Within PBE, a ZnLa<sub>2</sub>P<sub>2</sub>Te(11-20) slab (space group P-6m2) (9.2 Å film) is found to have a mean nearest-neighbor separation of 2.574 Å, a geometric slab thickness excluding atomic radii of 7.103 Å and a smallest interatomic separation of 2.206 Å. Tl3TaO4 (space group P63) was studied in r²SCAN+rVV10, where its computed VBM–CBM gap equals 3.00 eV. ordered BaTe<sub>0.5</sub>S<sub>0.5</sub> (space group P4/mmm) was studied in PET-OMAD-S (machine-learned potential), where its V/N equals 37.3 Å³/atom. Within r2SCAN, NaCuO (space group P6<sub>3</sub>/mmc) is found to have a mass per unit volume of 4.00 g/cm³, an E<sub>hull</sub> (compound itself excluded from the hull) of 65 meV/atom and an E<sub>coh</sub> of 3.64 eV per atom. LuReB4 (space group Cmmm) was studied in r2SCAN, where its V/N equals 10.0 Å³/atom. CsInBr<sub>4</sub> (space group Pnma) was studied in HSE06, where its computed lowest direct bandgap equals 4.19 eV. Within r2SCAN, Sr<sub>3</sub>Ni<sub>2</sub>O<sub>5</sub>F<sub>2</sub> (space group I4/mmm) is found to have a mass per unit volume of 5.43 g/cm³, an E<sub>hull</sub> (compound itself excluded from the hull) of 51 meV/atom, an E<sub>coh</sub> of 5.08 eV per atom and a N(E<sub>F</sub>) of 0.10 per eV per atom. LiCuThI<sub>6</sub> (space group R3) was studied in r²SCAN+rVV10, where its mass per unit volume equals 5.30 g/cm³, its E<sub>hull</sub> (compound itself excluded from the hull) equals 41 meV/atom and its E<sub>coh</sub> equals 3.41 eV per atom. ordered InSb<sub>0.5</sub>P<sub>0.5</sub> (space group P-4m2) was studied in PET-OMAD-S (machine-learned potential), where its polycrystalline shear modulus in the Voigt-Reuss-Hill approximation equals 23.15 GPa, its modulus of elasticity (Hill average) equals 60.33 GPa, its largest normal-mode wavenumber at the simulation cell's Brillouin-zone center equals 285.7 cm-1, its E<sub>mix</sub> (ref. InP and InSb, both F-43m) equals 42.96 meV/atom, its VRH Poisson's ratio equals 0.303 and its polycrystalline longitudinal sound velocity equals 3.916 km s⁻¹. KC2O3F3 (space group P1) (element: O) was studied in r2SCAN, where its mean screening shift of the O 1s core level equals 3.94 eV. Within HSE06@PBE, ordered Ga<sub>0.5</sub>Al<sub>0.5</sub>N (space group R3m) (+1% uniaxial strain along [1-100]) is found to have a computed direct band gap of 3.933 eV. CoVO<sub>3</sub> (space group P-1) was studied in r²SCAN+U, where its largest atom-resolved magnetic moment equals 2.53 μ_B, its μ<sub>0M</sub> equals 0.00 T and its ferromagnetic stabilization energy relative to the lowest competing magnetic order equals -24 meV per magnetic atom. Within PBE, W<sub>4</sub>GeTe (space group Pmma) is found to have a total magnetic moment per atom of 0.00 μB per atom. In the lab, Sn (β (white, body-centred tetragonal), I41/amd) shows a density of 7.29 g/cm³. Within r2SCAN, hexagonal diamond tin is found to have a mass per unit volume of 5.577 g/cm³, a mean nearest-neighbor separation of 2.839 Å, a lattice constant a of 4.628 Å, a cell parameter along the c axis of 7.622 Å and a mean Sn-site bond distance (CN = 4) of 2.842 Å. Within r²SCAN+rVV10, MnMoTeO<sub>6</sub> (space group P2<sub>1</sub>2<sub>1</sub>2) is found to have a mass per unit volume of 5.22 g/cm³, an E<sub>hull</sub> (compound itself excluded from the hull) of 31 meV/atom and an E<sub>coh</sub> of 5.04 eV per atom. lanthanum oxyselenide (space group P-3m1) was studied in HSE06, where its computed VBM–CBM gap equals 3.39 eV.